HISS+SOC predicts that V2NSb [P63/mmc] (on the lattice of V2NAs) (remark: doubtful: it relaxed to a cell whose proportions differ from the given one's by over 8%) has an average DOS within approximately ±0.2 eV of the Fermi level of 0.661 states/eV per atom.
r²SCAN predicts that the SrNb₈O₁₄(110) surface [Pbam] (terminated by Sr₂O₂ over Nb, from the bulk band edges) has a surface electron affinity χ of 2.95 eV.
TM predicts that Ni₂Ge [Pmmn] (remark: doubtful: it includes the strain energy of another functional's geometry) has a ΔEf of -0.36 eV/atom. In experiments on Ni2Ge (Pnma), the formation enthalpy is -110.1 kJ/mol.
HSE06 predicts that AlInN2 [P-4m2] has a calculated energy gap of 2.25 eV. Experimentally, Al0.5In0.5N (alloy, wurtzite, P63mc) has an optical gap of 2.56 eV (film, sputtered on sapphire, degenerate n-type 10^20-10^21 cm-3, Burstein-Moss shifted).
HSE06 predicts that an O substitutional on N (ON) in β-NaFeO2-type CdGeN₂ (site at 0.05 0.59 0.34, multiplicity 4, Wyckoff letter a) has a charge-state transition level (+/0) referenced to the VBM of 2.25 eV and a charge-state transition level (+/0) under the CBM of 0.02 eV.
PET-OMat-S (machine-learned potential) predicts that Ti₄O₅ [I4/m] ((100)-plane biaxial strain: -1%) has an elastic strain energy of 1.942 meV per atom and a mean in-plane stress σ∥ (positive = tensile) of -2.841 GPa.
r²SCAN gives LaAu₂Zn₅ [Immm] a N(EF) of 0.44 per eV per atom.
r²SCAN gives Ba₂Au₄AlSi₃ [P4̄m2] an unscreened plasma energy of the conduction electrons of 4.89 eV, a lowest bare plasma energy over all polarisations of 4.31 eV, a lowest-energy plasmon of 12.16 eV, a plasmonic FOM (−Re ε/Im ε) at 633 nm of 0.18, a fraction of incident sunlight absorbed by an opaque specimen of 42 % and a visible light transmittance of a 10 nm film of 30 %.
r2SCAN+U predicts that InWO₂ [C2/m] has a root-mean-square displacement of indium atoms along a at 298 K of 0.122 angstrom, a √⟨u_b²⟩ of In at 298 K of 0.141 angstrom, a u_rms of In along c at 298 K of 0.085 angstrom, a root-mean-square displacement of tungsten atoms along a at 298 K of 0.086 angstrom, a √⟨u_b²⟩ of W at 298 K of 0.069 angstrom and a u_rms of W along c at 298 K of 0.070 angstrom.
r2SCAN+rVV10 with HSE06 band edges gives an O substitutional on N (ON) in C₁₀H₈N₆Se₂Zn [Cmce] (Wyckoff position 8f (0, 0.1, 0.86), chemical potentials set by the host's decomposition products) a ΔEf(q = +1) with the Fermi energy at the VBM of -0.18 eV and a ΔEf(q = 0) with the Fermi energy at the VBM of 1.92 eV.
r²SCAN predicts that the Ag₂Se(010) surface [Pnma] (4.8 Å thick layer) has a surface electron affinity χ of 3.56 eV.
r²SCAN gives delafossite AgAlO₂ [R3̄m] a lowest zone-centre optic mode frequency (negative when imaginary) of 95.73 cm^-1, an average lattice thermal conductivity at 300 K of 43.82 W/mK, a κL (⊥ c, 300 K) of 46.11 W/mK, a lattice thermal conductivity κL along c at 300 K of 39.24 W/mK and an average lattice thermal conductivity of the isotopically pure crystal at 300 K of 44.34 W/mK.
r²SCAN gives α-WP₂ ([100] axis strained by +3%, remaining dimensions unchanged) a lowest zone-centre optic mode frequency (negative when imaginary) of 128.1 cm^-1.
r2SCAN with HSE06 band edges gives a H interstitial (Hᵢ) in Cu₆SnWS₈ [F4̄3m] (in the growth limit that most favours this defect) a ΔEf(q = +1) with the Fermi energy at the VBM of 0.75 eV, a ΔEf(q = 0) with the Fermi energy at the VBM of 2.22 eV and a ΔEf(q = -1) with the Fermi energy at the VBM of 3.20 eV.
r2SCAN+rVV10 predicts that Fm-3m Mg2Si(110) on Ama2 Sr2GeSe4(100) has a separation work of 0.71 J/m2, a closest atomic contact across the interface of 2.64 angstrom and an interface dipole potential step ΔV of 1.37 eV.
r²SCAN gives ScMgHfAg [P4mm] a Vzz at the Ag nucleus of -3.49 ×10²¹ V/m² and an asymmetry parameter of the electric field gradient at Ag of 0.00.
r2SCAN+U+rVV10 and HSE06 gives MoOF [P3m1] an ε(0) of 7.8.
r²SCAN predicts that W₅Ge₃ [I4/mcm] has a plasma frequency ωp of 3.28 eV, an rms band velocity at the Fermi level of 3.50 ×10⁵ m/s, a figure of merit ρ0λ of 17.2 ×10⁻¹⁶ Ω m², a lowest Drude plasma frequency of 3.19 eV, a ħω_p (max) of 3.32 eV and a best-axis ρλ of 16.9 ×10⁻¹⁶ Ω m².
PET-OMat-S (machine-learned potential) predicts that Ga [Cmcm] (at p = 6 GPa) (remark: doubtful: it relaxed to a cell whose proportions differ from the given one's by over 8%) has a lowest zone-centre optic mode frequency (negative when imaginary) of 72.52 cm^-1.
r2SCAN+rVV10 predicts that Cs₂AgU₃S₈ [Cm] has a volume of 32.1 A^3/atom.
r2SCAN+rVV10 predicts that BaMg₂P₂ [Fddd] has an abs(CQ) for Mg of 3.17 MHz, a highest Mg NQR frequency of 0.872 MHz, a Vzz at the P nucleus of -1.07 ×10²¹ V/m² and an asymmetry parameter of the electric field gradient at P of 0.68.
r2SCAN+rVV10 gives C₂₆H₄₀O₂ [P1̄] a single-crystal elastic constant C24 of -2.4 GPa, a single-crystal elastic constant C25 of -0.9 GPa, a single-crystal elastic constant C26 of 0.6 GPa, a single-crystal elastic constant C34 of 1.8 GPa, a single-crystal elastic constant C35 of -4.7 GPa and a single-crystal elastic constant C36 of 5.1 GPa.
r²SCAN predicts that Zn₂SiF₈ [C2/m] (at a temperature of 300 K) has a κL along a of 3.0 W/mK, a lattice thermal conductivity along the b axis of 5.2 W/mK and a lattice thermal conductivity along the c axis of 3.8 W/mK.
GGA-PBEsol gives MgPt₆Ga [P4/mmm] a volume of 14.8 A^3/atom.